Calculated properties

Calculations on La2NiGeN [P21/m] with DFT (r2SCAN) yield a mean interband ε2 from 800 to 2500 nm of 20.
Calculations on La2PdGe2 (lanthanum palladium germanide) [C2/m] with DFT (r2SCAN) yield a mean interband ε2 from 800 to 2500 nm of 22.
Calculations on BaCu4As2 (barium copper arsenide) [R-3m] with DFT (r2SCAN) yield a mean interband ε2 from 800 to 2500 nm of 9.8.
Calculations on Nb4ZnInC2 (niobium zinc indium carbide) [P-6m2] with DFT (r2SCAN) yield a mean interband ε2 from 800 to 2500 nm of 34.
Calculations on Zr2ZnSi [Amm2] with DFT (r2SCAN) yield a mean interband ε2 from 800 to 2500 nm of 22.
With DFT (r2SCAN), we obtain for NbPt6In [P4/mmm] a mean interband ε2 from 800 to 2500 nm of 37.
Calculations on CeIr2Si [I41/amd] with DFT (r2SCAN) yield a mean interband ε2 from 800 to 2500 nm of 31.
With DFT (r2SCAN), we obtain for HoCo2B2 (holmium cobalt boride) [I4/mmm] a mean interband ε2 from 800 to 2500 nm of 23.